Computed values

Formula  Symmetry  Functional  Computed band gap [eV]
AcRe2O8Br  C2/m  HSE06  3.9